Simulation summary

- CdSn2Se2Te (I4/mmm): DFT (PBEsol) unit-cell volume (12 atoms) 319.0 Å³
- rock-salt aluminum arsenide (Fm-3m): GFN1-xTB (tight binding) unit-cell volume 132.5 Å³, number of formula units Z 4
- ZrPtPdZn (I-4m2): BLYP unit-cell volume 139.9 Å³, number of formula units Z 2, volume per atom 17.49 Å³
- TaNbAs2 (Imm2): DFT (PBEsol) unit-cell volume (8 atoms) 137.0 Å³
- AmBi (R-3m): r2SCAN meta-GGA unit-cell volume (hexagonal axes) 205.0 Å³, number of atoms in the cell 6
- L12 MgAg3 (Pm-3m): r2SCAN meta-GGA unit-cell volume (4 atoms) 69.84 Å³
- Si4C3Ge (Cm): DFT (PBE) unit-cell volume 201.5 Å³, number of formula units Z 2
- MgZn4CdHg4Se4Te6 (P1): r2SCAN meta-GGA unit-cell volume 598.0 Å³, number of atoms in the cell 20, volume per atom 29.90 Å³
- PTeS2 (P1): DFT (PBEsol) unit-cell volume 232.7 Å³, number of formula units Z 2, volume per atom 29.09 Å³
- HgZn2S2Te (P3m1): Stillinger-Weber (force field) unit-cell volume (Z = 2) 289.3 Å³, volume per atom 24.11 Å³
- zinc metasilicate (ZnSiO3) (C2/m): DFT (PBEsol) unit-cell volume 190.0 Å³, number of atoms in the cell 20
- copper antimony diselenide (CuSbSe2) (R3m): DFT (PBE) unit-cell volume (hexagonal axes) 318.4 Å³, number of atoms in the cell 12, volume per atom 26.54 Å³
- Tm2Cd6Zn (P-1): r2SCAN meta-GGA unit-cell volume 193.2 Å³, number of atoms in the cell 9
- RbLiCu2(SO4)2(OH)·H2O (Cm): r²SCAN+U unit-cell volume (Z = 2) 448.0 Å³, volume per atom 11.79 Å³
- HfRhNiCu (Pmmm): HSE06 hybrid DFT unit-cell volume (4 atoms) 55.52 Å³, volume per atom 13.88 Å³
- NbPd (P4/nmm): DFT-LDA unit-cell volume 63.02 Å³, number of atoms in the cell 4
- chalcopyrite silver gallium selenide (I-42d): PET-OMAD-S (machine-learned potential) unit-cell volume 388.9 Å³, number of atoms in the cell 16
- Pb4SSe2Te (R3m): DFT (PBEsol) unit-cell volume (hexagonal axes) 692.3 Å³, number of formula units Z 3
- NaCuSe (Cmcm): r²SCAN+D3(BJ)-ATM unit-cell volume 252.4 Å³, number of atoms in the cell 12, volume per atom 21.03 Å³
- GeSi2N4 (I-42d): GFN1-xTB (tight binding) unit-cell volume 305.4 Å³, number of formula units Z 4
- Heusler Ni2MgSb: r2SCAN meta-GGA unit-cell volume (16 atoms) 228.3 Å³
- CdHg3STe3 (Amm2): r2SCAN meta-GGA unit-cell volume 527.2 Å³, number of atoms in the cell 16, volume per atom 32.95 Å³
- Al4B2N4AsP (Cm): r²SCAN+D3(BJ)-ATM unit-cell volume 271.5 Å³, number of formula units Z 2, volume per atom 11.31 Å³
- Sc3GaN (Pm-3m): SevenNet-0 (machine-learned potential) unit-cell volume 85.77 Å³, number of atoms in the cell 5
- Ba3SrZr2S4Te4 (Amm2): N12 unit-cell volume (28 atoms) 841.8 Å³
- O1-NiO2 (P-3m1): r²SCAN+rVV10 unit-cell volume 28.72 Å³, number of formula units Z 1
- LiNaAlGaS4 (I-4): WC unit-cell volume 345.3 Å³, number of formula units Z 2, volume per atom 21.58 Å³
- zirconium disulfide (ZrS2) (R-3m): rev-vdW-DF2 unit-cell volume (hexagonal axes) 408.6 Å³, number of atoms in the cell 18
- Mn3VRh4 (Im-3m): DFT (PBEsol) unit-cell volume 214.4 Å³, number of atoms in the cell 16, volume per atom 13.40 Å³
- YScZnGa (F-43m): r2SCAN meta-GGA unit-cell volume 329.0 Å³, number of atoms in the cell 16
- B1 sodium hydride: r2SCAN meta-GGA unit-cell volume 110.2 Å³, number of formula units Z 4
- ThTaC2 (R-3m): r2SCAN meta-GGA unit-cell volume (hexagonal axes) 172.7 Å³, number of formula units Z 3